* monoclinic AgLaMg11 (C2/m, No. 12), (001) facet, a half-occupied layer of MgAg termination above 2 Mg: r2SCAN meta-GGA WF 3.7 eV
* tetragonal Al2GaZr (I4/mmm, No. 139), (101) facet: r2SCAN meta-GGA WF 4.5 eV
* tetragonal B2C2La (P4/mbm, No. 127), (101) facet, a half-occupied layer of La termination above BC: r2SCAN meta-GGA WF 2.6 eV
* monoclinic B10La2O19Y (C2, No. 5), (110) facet, O termination above BO: r2SCAN meta-GGA WF 2.6 eV